Calculated properties

Q: What does r²SCAN+D4 give for cubic Pb (space group Fm-3m)?
A: The unit cell volume (4 atoms) is 123.0 Å³ and the volume per atom is 30.74 Å³.

Q: What does r²SCAN give for orthorhombic Ba3Sn5 (space group Cmcm)?
A: The cell volume is 1139 Å³ and the number of atoms in the cell is 32.

Task: estimate the r²SCAN+rVV10 result for rhombohedral Y4Ni2ZnGa (space group R-3m).
Answer: unit cell volume (hexagonal axes, 24 atoms) 496.7 Å³

Task: estimate the optB88-vdW result for half-Heusler ScRhTe.
Answer: cell volume V 255.7 Å³, number of atoms in the cell 12 and volume per atom 21.31 Å³

Task: estimate the PET-OMAD-S (machine-learned potential) result for hexagonal TaP (space group P-6m2).
Answer: unit cell volume 30.90 Å³ and number of formula units Z 1

Task: estimate the r²SCAN result for FeB-type TiSi (space group Pnma).
Answer: unit cell volume (Z = 4) 117.9 Å³

Task: estimate the r²SCAN result for orthorhombic GeF2 (space group Cmc21).
Answer: unit cell volume 497.5 Å³ and number of formula units Z 8

Q: What does r²SCAN+rVV10 give for SnVPt2Se8 (space group P2/m)?
A: The conventional cell volume (12 atoms) is 267.8 Å³.

Q: What does r²SCAN give for monoclinic Cu11Au7Si2 (space group Cm)?
A: The conventional cell volume is 549.6 Å³ and the number of formula units Z is 2.

Q: What does r²SCAN give for tetragonal Ru4Rh3 (space group I4/mmm)?
A: The volume of the unit cell (14 atoms) is 191.2 Å³.

Q: What does GAM give for rhombohedral ordered Mg0.6Zn0.4O (space group R-3m)?
A: The unit cell volume (hexagonal axes) is 299.5 Å³ and the number of atoms in the cell is 30.

Q: What does r²SCAN give for rhombohedral Cs3(CO3)F (space group R-3c)?
A: The volume of the conventional unit cell (hexagonal axes, Z = 6) is 1083 Å³.

Q: What does GGA-PBEsol give for cubic Co8N (space group Fm-3m)?
A: The unit cell volume is 356.6 Å³, the number of formula units Z is 4 and the volume per atom is 9.904 Å³.

Task: estimate the WC result for tetragonal BaCaNb2O6 (space group P4/mmm).
Answer: volume of the unit cell 131.3 Å³ and number of atoms in the cell 10

Task: estimate the MACE-MPA-0 (machine-learned potential) result for trigonal Zn3In3Si2TaO14 (space group P321).
Answer: unit cell volume (23 atoms) 294.8 Å³

Q: What does rev-vdW-DF2 give for monoclinic TaNi3?
A: The unit cell volume is 194.6 Å³ and the number of atoms in the cell is 16.